Calculated properties

[r²SCAN] Y3PtN in Cmcm: electron count per formula unit in the interstitial region = 0.05
[r²SCAN] cubic Ce₆Mg₂₃C in Fm3̄m, No. 225: electron count per formula unit in the interstitial region = 0.48
[r2SCAN+rVV10] monoclinic Fr₈I₃Br₄ in C2/m, No. 12: electron count per formula unit in the interstitial region = 0.31
[r²SCAN] rhombohedral Y₁₆Mg₃Rh₄Al in R3m, No. 160: electron count per formula unit in the interstitial region = 0.38